Calculated properties

[r2SCAN] rhombohedral YZrP2 (space group R-3m, rhombohedral): conventional cell volume (hexagonal axes) = 245.2 Å³, number of formula units Z = 3
[r2SCAN] orthorhombic K4Ba2MnSi2 (space group Amm2, orthorhombic): volume of the conventional unit cell = 1772 Å³, number of atoms in the cell = 36
[MS-B86bl] Mo2Pd5Ir (space group Amm2): unit cell volume (16 atoms) = 234.1 Å³
[r2SCAN] orthorhombic Ti3Mo3B4 (space group Amm2, orthorhombic): unit-cell volume = 225.8 Å³, number of atoms in the cell = 20
[r2SCAN] YNiPb (space group P-62m): volume of the unit cell (9 atoms) = 187.0 Å³
[r2SCAN] CaZnGe2N4 (space group I-4): unit cell volume = 199.7 Å³, number of formula units Z = 2
[rSCAN] trigonal YAlAs2 (space group P3m1, trigonal): conventional cell volume = 112.6 Å³, number of atoms in the cell = 4, volume per atom = 28.15 Å³
[rVV10] hexagonal KGaSSe (space group P-6m2, hexagonal): conventional cell volume (8 atoms) = 232.8 Å³, volume per atom = 29.10 Å³